First-principles data

We ran r²SCAN on BaHf15O31 (P1) and found that its electron density of states mass is 13 m_e, its effective density of conduction states at 300 K is 1.1e+21 per cm³, its distance to the next conduction band is 0.17 eV, its hole mass is 4.9 m_e, its hole density of states mass is 4.1 m_e and its effective density of valence states at 300 K is 2.1e+20 per cm³.
We ran r2SCAN+rVV10 on C6H18SSi2 (C2/c) and found that its electron density of states mass is 0.56 m_e, its effective density of conduction states at 300 K is 1e+19 per cm³, its distance to the next conduction band is 0.90 eV, its hole mass is 8.1 m_e, its hole density of states mass is 13 m_e and its effective density of valence states at 300 K is 1.1e+21 per cm³.
When Sm2FeN3 (Immm) is calculated with r²SCAN, the electron density of states mass is 1.2 m_e, the effective density of conduction states at 300 K is 3.2e+19 per cm³, the distance to the next conduction band of its spin is 0.03 eV, the hole mass is 0.77 m_e, the hole density of states mass is 1.2 m_e and the effective density of valence states at 300 K is 3.3e+19 per cm³.
We ran r2SCAN+rVV10 on K2YAcSe4 (P2/m) and found that its electron density of states mass is 0.78 m_e, its effective density of conduction states at 300 K is 1.7e+19 per cm³, its distance to the next conduction band is 0.09 eV, its hole mass is 0.94 m_e, its hole density of states mass is 1.2 m_e and its effective density of valence states at 300 K is 3.3e+19 per cm³.
When Rb2Mo(IO3)6 (R-3) is calculated with r²SCAN, the electron density of states mass is 18 m_e, the effective density of conduction states at 300 K is 1.9e+21 per cm³, the distance to the next conduction band of its spin is 0.73 eV, the hole density of states mass is 21 m_e, the effective density of valence states at 300 K is 2.4e+21 per cm³ and the distance to the next valence band of its spin is 0.00 eV.
We ran r²SCAN on Li2ZrS3 (C2/m) and found that its electron density of states mass is 0.71 m_e, its effective density of conduction states at 300 K is 1.5e+19 per cm³, its distance to the next conduction band is 0.52 eV, its hole mass is 0.94 m_e, its hole density of states mass is 2.8 m_e and its effective density of valence states at 300 K is 1.2e+20 per cm³.
When orthorhombic YbCoO3 is calculated with r2SCAN+U, the electron density of states mass is 20 m_e, the effective density of conduction states at 300 K is 2.3e+21 per cm³, the distance to the next conduction band of its spin is 0.00 eV, the distance to the conduction bottom of the other spin is 1.15 eV, the hole mass is 4.2 m_e and the hole density of states mass is 4.4 m_e.
When NaPb2IO6 (P21/c) is calculated with r²SCAN, the electron density of states mass is 2.2 m_e, the effective density of conduction states at 300 K is 8.4e+19 per cm³, the distance to the next conduction band is 0.17 eV, the hole mass is 2.2 m_e, the hole density of states mass is 5.6 m_e and the effective density of valence states at 300 K is 3.3e+20 per cm³.
When Ca4AsPO (I4mm) is calculated with r²SCAN, the electron density of states mass is 0.39 m_e, the effective density of conduction states at 300 K is 6.1e+18 per cm³, the distance to the next conduction band is 0.64 eV, the hole mass is 0.85 m_e, the hole density of states mass is 1.4 m_e and the effective density of valence states at 300 K is 4.1e+19 per cm³.
We ran r²SCAN on Li2Mo3S4 (P1) and found that its electron density of states mass is 3.2 m_e, its effective density of conduction states at 300 K is 1.5e+20 per cm³, its distance to the next conduction band is 0.16 eV, its hole mass is 2.7 m_e, its hole density of states mass is 4.8 m_e and its effective density of valence states at 300 K is 2.7e+20 per cm³.
We ran r2SCAN+rVV10 on K2FeSe2 (Ibam) and found that its electron density of states mass is 4.2 m_e, its effective density of conduction states at 300 K is 2.2e+20 per cm³, its distance to the next conduction band of its spin is 0.04 eV, its hole mass is 21 m_e, its hole density of states mass is 16 m_e and its effective density of valence states at 300 K is 1.6e+21 per cm³.
We ran r2SCAN+rVV10 on Na2Sr5Cl12 (C2/m) and found that its electron density of states mass is 0.46 m_e, its effective density of conduction states at 300 K is 7.9e+18 per cm³, its distance to the next conduction band is 0.41 eV, its hole mass is 2.4 m_e, its hole density of states mass is 5.4 m_e and its effective density of valence states at 300 K is 3.1e+20 per cm³.